Calculated properties

tetragonal As1 Mn1 Ni1 [P4/nmm] by r2SCAN meta-GGA => cell volume (Z = 2) 83.70 Å³
tetragonal C1 Si7 [P-4m2] by GFN1-xTB (tight binding) => conventional cell volume (8 atoms) 150.5 Å³
Y4ScAs5 [I4/m] by GGA-PBEsol => unit cell volume 459.7 Å³, number of formula units Z 2
SiSn [P3m1] by WC => cell volume 214.6 Å³, number of atoms in the cell 8, volume per atom 26.82 Å³